When C3H9ClSi (space group P21/m) is calculated with M08-SO, the calculated E_gap is 9.11 eV. We ran r2SCAN on CuGe₂ (space group Fm3̄m, #225) and found that its calculated E_gap is 0.00 eV.